* churchite-(Y) (YPO4·2H2O): r2SCAN+rVV10 energy above the convex hull 10 meV atom⁻¹, cohesive energy 5.06 eV atom⁻¹, ρ_calc 3.21 g cm⁻³ [measured: density = 3.17 g/cm³ (weinschenkite, single crystal)]
* C20H13F3N2O2 (P-1): r2SCAN+rVV10 energy above the convex hull 363 meV atom⁻¹, cohesive energy 5.24 eV atom⁻¹, ρ_calc 1.55 g cm⁻³
* Cu2CdSnSe3S (Cm, #8): r2SCAN meta-GGA energy above the convex hull 13 meV atom⁻¹, cohesive energy 3.30 eV atom⁻¹, ρ_calc 5.50 g cm⁻³, ΔEf with SOC -0.466 eV atom⁻¹
* U2Pu3O10 (C2/m, #12): r2SCAN+U energy above the convex hull 5 meV atom⁻¹, ρ_calc 11.34 g cm⁻³